{"compound": "double perovskite Sr2CaTeO6", "method": "HSE", "calculated smallest direct band-gap energy E_g,dir [eV]": 5.48}
{"compound": "Ac2MgMoO6", "space_group": "P-1", "method": "r²SCAN+U", "calculated smallest direct band-gap energy E_g,dir [eV]": 1.51, "calculated band gap with SOC [eV]": 1.51}